Simulation summary

Fe(BC₄N₄)₂·2H₂O in I-42d
functional: r²SCAN+rVV10
hole mass (in the ab plane): 7.4 m_e
hole mass (along c): 24 m_e